Calculated properties

formula; space group; functional; result
Au3Mg2Y3; No. 193; DFT (r2SCAN); "Fermi-level DOS projected onto Y 4d orbitals (per eV per Y atom) 1.12; Fermi-level DOS projected onto Au 5d orbitals (per eV per Au atom) 0.054"
Ag3Ca2; No. 64; DFT (r2SCAN); "Fermi-level DOS projected onto Ca 3d orbitals (per eV per Ca atom) 0.45; Fermi-level DOS projected onto Ag 4d orbitals (per eV per Ag atom) 0.036"
Y2Cu2Ag; Cmmm; DFT (r2SCAN); "Fermi-level DOS projected onto Y 4d orbitals (per eV per Y atom) 0.97; Fermi-level DOS projected onto Cu 3d orbitals (per eV per Cu atom) 0.068; Fermi-level DOS projected onto Ag 4d orbitals (per eV per Ag atom) 0.055"
Ag3Cu2Pd3; No. 71; DFT (r2SCAN); "Fermi-level DOS projected onto Pd 4d orbitals (per eV per Pd atom) 0.20; Fermi-level DOS projected onto Cu 3d orbitals (per eV per Cu atom) 0.080; Fermi-level DOS projected onto Ag 4d orbitals (per eV per Ag atom) 0.045"
Ru2GdSi2; No. 139; DFT (r2SCAN); "Fermi-level DOS projected onto Gd 5d orbitals (per eV per Gd atom) 0.58; Fermi-level DOS projected onto Gd 4f orbitals (per eV per Gd atom) 0.028; Fermi-level DOS projected onto Ru 4d orbitals (per eV per Ru atom) 0.52; Fermi-level DOS projected onto Si 3p orbitals (per eV per Si atom) 0.19"
Nb3MnSe6; No. 182; DFT (r2SCAN); "Fermi-level DOS projected onto Mn 3d orbitals (per eV per Mn atom) 0.15; Fermi-level DOS projected onto Nb 4d orbitals (per eV per Nb atom) 0.89; Fermi-level DOS projected onto Se 4p orbitals (per eV per Se atom) 0.10"
Sn2NiY; No. 63; DFT (r2SCAN); "Fermi-level DOS projected onto Y 4d orbitals (per eV per Y atom) 0.61; Fermi-level DOS projected onto Ni 3d orbitals (per eV per Ni atom) 0.44; Fermi-level DOS projected onto Sn 5s orbitals (per eV per Sn atom) 0.027; Fermi-level DOS projected onto Sn 5p orbitals (per eV per Sn atom) 0.21"
Cr8Nb3Ti; No. 156; DFT (r2SCAN); "Fermi-level DOS projected onto Ti 3d orbitals (per eV per Ti atom) 0.40; Fermi-level DOS projected onto Nb 4d orbitals (per eV per Nb atom) 0.42; Fermi-level DOS projected onto Cr 3d orbitals (per eV per Cr atom) 0.66"